At the BLYP+D3(BJ) level, Cd₇S₄Se₂Te (space group Cm) (remark: doubtful: it includes the strain energy of another functional's geometry) shows an enthalpy of mixing ΔH_mix from the Imm2 end members Cd₇S₄Se₃ and Cd₇S₄Te₃ of 0.874 meV/atom.